compound	symmetry	case	theory	remark	result	experiment
La₂Ta₂O₅Se₂	I4/mmm, #139	-	DFT-r2SCAN	-	energy above the hull (EAH) 125 meV/atom; cohesive energy per atom 6.72 eV/atom; total DOS at the Fermi energy 0.28 per eV per atom; Sommerfeld constant without mass enhancement 7.4 mJ/(mol K²); mass density 7.44 g/cm^3; formation energy E_f calculated with spin–orbit coupling (SOC) -2.813 eV/atom	-
CrNb₂Te₆	C2/m, #12	-	r²SCAN+rVV10	-	energy above the hull (EAH) 37 meV/atom; cohesive energy per atom 4.05 eV/atom; total DOS at the Fermi energy 0.44 per eV per atom; Sommerfeld constant without mass enhancement 9.36 mJ/(mol K²); mass density 6.87 g/cm^3; formation energy E_f calculated with spin–orbit coupling (SOC) -0.461 eV/atom	-
MnSnSe₄	P2/m, #10	-	r²SCAN+rVV10	-	lattice vibrational entropy at 50 K 27.0 J/(mol K); lattice vibrational entropy at 100 K 79.8 J/(mol K); lattice vibrational entropy at 200 K 163.2 J/(mol K); lattice vibrational entropy at 298 K 219.0 J/(mol K); lattice vibrational entropy at 600 K 321.0 J/(mol K); lattice vibrational entropy at 1000 K 396.6 J/(mol K)	-
Co₃Pt₁₃	Amm2, #38	-	DFT-r2SCAN	-	energy above the hull (EAH) 88 meV/atom; cohesive energy per atom 5.52 eV/atom; total DOS at the Fermi energy 0.97 per eV per atom; Sommerfeld constant without mass enhancement 36.6 mJ/(mol K²); mass density 19.03 g/cm^3; formation energy E_f calculated with spin–orbit coupling (SOC) -0.010 eV/atom	-
V₂Mo₂Al	C2/m, #12	-	DFT-r2SCAN	-	energy above the hull (EAH) 99 meV/atom; cohesive energy per atom 4.99 eV/atom; total DOS at the Fermi energy 0.58 per eV per atom; Sommerfeld constant without mass enhancement 6.80 mJ/(mol K²); mass density 7.30 g/cm^3	-
La₃MgAl₈	R3m, #160	-	DFT-r2SCAN	-	energy above the hull (EAH) 62 meV/atom; cohesive energy per atom 3.91 eV/atom; total DOS at the Fermi energy 0.68 per eV per atom; Sommerfeld constant without mass enhancement 19.2 mJ/(mol K²); mass density 4.21 g/cm^3	-
NiB	Pnma	-	PET-OMAD-S (machine-learned potential)	-	min. optical phonon freq. at Γ (imag. as negative) 177.6 1/cm; mean linear thermal expansivity at 300 K 8.890 ×10⁻⁶ K⁻¹; overall Grueneisen parameter (T = 300 K) 1.835; C_p at 300 K 37.64 J/(mol K); S(298.15 K) 34.52 J/(mol K)	NiB (Cmcm): heat capacity 34.63 J/(mol K) (298.15 K), standard entropy 30.1 J/(mol K) (298 K)
CaAlGe	P6₃/mmc, #194	-	DFT-r2SCAN	-	energy above the hull (EAH) 17 meV/atom; cohesive energy per atom 3.73 eV/atom; total DOS at the Fermi energy 0.20 per eV per atom; Sommerfeld constant without mass enhancement 1.41 mJ/(mol K²); mass density 3.44 g/cm^3	-
tellurium trioxide (TeO3)	R-3c, #167	-	PET-OMAD-S (machine-learned potential)	-	min. optical phonon freq. at Γ (imag. as negative) 165.6 1/cm; mean linear thermal expansivity at 300 K 10.74 ×10⁻⁶ K⁻¹; linear thermal expansivity normal to the c-axis at 300 K 14.76 ×10⁻⁶ K⁻¹; linear thermal expansivity along c at 300 K 2.683 ×10⁻⁶ K⁻¹; overall Grueneisen parameter (T = 300 K) 1.053; C_p at 300 K 75.72 J/(mol K)	-
CrNi₅P	P4/mmm, #123	-	DFT-r2SCAN	-	energy above the hull (EAH) 38 meV/atom; cohesive energy per atom 4.53 eV/atom; total DOS at the Fermi energy 0.84 per eV per atom; Sommerfeld constant without mass enhancement 13.86 mJ/(mol K²); mass density 7.89 g/cm^3	-
orthorhombic gadolinium aluminate (GdAlO3)	-	-	hybrid HSE06, quasi-harmonic to first order, at constant pressure, with the electrons' part, if any	-	specific heat at constant pressure at 300 K calculated with HSE06 93.0 J/(mol K)	-
InAlP2	P-4m2	-	DFT-r2SCAN	-	constant-volume heat capacity at 50 K 19.6 J/(mol K); constant-volume heat capacity at 100 K 42.8 J/(mol K); constant-volume heat capacity at 200 K 73.6 J/(mol K); constant-volume heat capacity at 298 K 86.0 J/(mol K); constant-volume heat capacity at 600 K 96.0 J/(mol K); constant-volume heat capacity at 1000 K 98.4 J/(mol K)	-
TiWO₄	P2/m, #10	-	r²SCAN+U	-	constant-volume heat capacity at 50 K 14.4 J/(mol K); constant-volume heat capacity at 100 K 42.0 J/(mol K); constant-volume heat capacity at 200 K 88.2 J/(mol K); constant-volume heat capacity at 298 K 112.8 J/(mol K); constant-volume heat capacity at 600 K 138.6 J/(mol K); constant-volume heat capacity at 1000 K 145.2 J/(mol K)	-
Sc₂Co₅InB₂	P4/mbm, #127	-	DFT-r2SCAN	-	energy above the hull (EAH) 10 meV/atom; cohesive energy per atom 5.03 eV/atom; total DOS at the Fermi energy 0.31 per eV per atom; Sommerfeld constant without mass enhancement 7.2 mJ/(mol K²); mass density 7.32 g/cm^3	-
indium(III) nitride (InN)	F-43m, #216	-	DFT-PBEsol	-	mean linear thermal expansivity at 300 K 3.859 ×10⁻⁶ K⁻¹; overall Grueneisen parameter (T = 300 K) 0.745; C_p at 300 K 39.32 J/(mol K); S(298.15 K) 45.84 J/(mol K)	InN (P63mc): heat capacity 9.96 cal/(mol K) (298.15 K), standard entropy 10.4 cal/(mol K) (298.15 K); InN (wurtzite, P63mc): linear thermal expansion coefficient 3.8 10⁻⁶/K (298 K)
TaVIr₂	P4/mmm, #123	P4/mmm order with 0% unlike pairs	PBEsol+DMFT	-	electronic specific heat coefficient 9.776 mJ/(mol K²)	-
RhAgZn₂	P4/mmm, #123	-	DFT-r2SCAN	-	energy above the hull (EAH) 36 meV/atom; cohesive energy per atom 3.10 eV/atom; total DOS at the Fermi energy 0.25 per eV per atom; Sommerfeld constant without mass enhancement 2.40 mJ/(mol K²); mass density 9.85 g/cm^3	-
AlNiO3	R3c	-	PBEsol+DMFT	-	electronic specific heat coefficient 15.970 mJ/(mol K²)	-
HfTa₂Ga₂	P4/mbm, #127	-	DFT-r2SCAN	-	energy above the hull (EAH) 70 meV/atom; cohesive energy per atom 5.97 eV/atom; total DOS at the Fermi energy 0.52 per eV per atom; Sommerfeld constant without mass enhancement 6.05 mJ/(mol K²); mass density 13.13 g/cm^3; formation energy E_f calculated with spin–orbit coupling (SOC) -0.380 eV/atom	-
Ti₃FeS₆	R-3, #148	-	PBEsol+DMFT	-	electronic specific heat coefficient 16.40 mJ/(mol K²)	Fe0.3333TiS2 (alloy): Sommerfeld coefficient 30 mJ/(mol K²)
Ti₂CO	I4₁/amd, #141	(1 1 0) facet, 4.5 Å film	PBEsol+DMFT	-	electronic specific heat coefficient 6.224 mJ/(mol K²)	-
NiNb₃Se₆	P6₃22, #182	-	DFT-r2SCAN	-	energy above the hull (EAH) 6 meV/atom; cohesive energy per atom 4.84 eV/atom; total DOS at the Fermi energy 0.34 per eV per atom; Sommerfeld constant without mass enhancement 7.9 mJ/(mol K²); mass density 6.76 g/cm^3	-
L12 Co₃Pd	-	-	PBEsol+DMFT	-	electronic specific heat coefficient 121.88 mJ/(mol K²)	-
Zr₆CS₃	P2₁/c, #14	-	DFT-r2SCAN	-	energy above the hull (EAH) 87 meV/atom; cohesive energy per atom 6.35 eV/atom; total DOS at the Fermi energy 0.55 per eV per atom; Sommerfeld constant without mass enhancement 12.9 mJ/(mol K²); mass density 6.17 g/cm^3	-
K₃PaU₂Te₆	C2/m, #12	-	r²SCAN+rVV10	-	energy above the hull (EAH) 10 meV/atom; cohesive energy per atom 4.27 eV/atom; total DOS at the Fermi energy 0.29 per eV per atom; Sommerfeld constant without mass enhancement 8.0 mJ/(mol K²); mass density 6.12 g/cm^3; formation energy E_f calculated with spin–orbit coupling (SOC) -1.188 eV/atom	-
sarcopside-type nickel(II) phosphate (Ni3(PO4)2)	-	-	r²SCAN+U	-	constant-volume heat capacity at 50 K 22 J/(mol K); constant-volume heat capacity at 100 K 79 J/(mol K); constant-volume heat capacity at 200 K 166 J/(mol K); constant-volume heat capacity at 298 K 216 J/(mol K); constant-volume heat capacity at 600 K 283 J/(mol K); constant-volume heat capacity at 1000 K 308 J/(mol K)	-
non-crystalline zirconium niobium germanium tellurium oxide (Zr₀.₆₉Nb₀.₂₁Ge₀.₀₅Te₀.₀₅O₂.₁₀₅)	-	-	r²SCAN+rVV10	a learned potential made the glass	vibrational entropy at 300 K 2.25 k_B per atom; zero-point energy (ZPE) 69.8 meV/atom	-
Cs₂LiNiBr₆	P-3m1, #164	-	r²SCAN+U+rVV10	-	energy above the hull (EAH) 50 meV/atom; total DOS at the Fermi energy 0.28 per eV per atom; Sommerfeld constant without mass enhancement 6.7 mJ/(mol K²); mass density 4.54 g/cm^3	-
Ruddlesden–Popper Li₂SrTa₂O₇	Cmcm, #63	-	DFT-r2SCAN	-	lattice vibrational entropy at 50 K 14 J/(mol K); lattice vibrational entropy at 100 K 59 J/(mol K); lattice vibrational entropy at 200 K 158 J/(mol K); lattice vibrational entropy at 298 K 242 J/(mol K); lattice vibrational entropy at 600 K 424 J/(mol K); lattice vibrational entropy at 1000 K 569 J/(mol K)	-
CsRb₃KHg	P2₁/m, #11	-	DFT-r2SCAN	-	energy above the hull (EAH) 26 meV/atom; cohesive energy per atom 0.77 eV/atom; total DOS at the Fermi energy 0.60 per eV per atom; Sommerfeld constant without mass enhancement 8.52 mJ/(mol K²); mass density 2.31 g/cm^3; formation energy E_f calculated with spin–orbit coupling (SOC) -0.074 eV/atom	-
Cd₃Sb₂O₈	I4₁/a, #88	-	r²SCAN, harmonic	-	upper-to-lower edge frequency ratio of the lowest phonon band gap (r2SCAN, 1 if no gap) 1.01; zero-point vibrational energy (ZPVE) from the r2SCAN meta-GGA 61.5 meV/atom; harmonic vibrational entropy at 298 K from r2SCAN 292 J/(mol K)	-
Y₁₃Sc₃	Amm2, #38	-	DFT-r2SCAN	-	energy above the hull (EAH) 27 meV/atom; cohesive energy per atom 4.08 eV/atom; total DOS at the Fermi energy 0.86 per eV per atom; Sommerfeld constant without mass enhancement 32.3 mJ/(mol K²); mass density 4.18 g/cm^3	-